First-principles data

r2SCAN run on In₂TiGe (Pmmn, #59) finished: total magnetic moment = 0.00 μB/formula unit
r2SCAN run on Li₃Ge (R3m, #160) finished: total magnetic moment = 0.00 μB/formula unit
r2SCAN+rVV10 run on Np₂YTl₃Se₆ (C2/m, #12) finished: total magnetic moment = 8.00 μB/formula unit
r2SCAN run on Sn₄Ga₂Mn₆Hf (P6/mmm, #191) finished: total magnetic moment = 20.46 μB/formula unit
r2SCAN+rVV10 run on PbKP (P6₃mc, #186) finished: total magnetic moment = 0.00 μB/formula unit
r2SCAN run on IrMnB (Pm, #6) finished: total magnetic moment = 0.49 μB/formula unit
r2SCAN run on GaLa₃O (Pm3̄m, #221) finished: total magnetic moment = 0.00 μB/formula unit
HSE06 run on FeZn3 (I4/mmm) (remark: other calculations of this phase find no net moment) finished: total magnetic moment = 2.31 μB/formula unit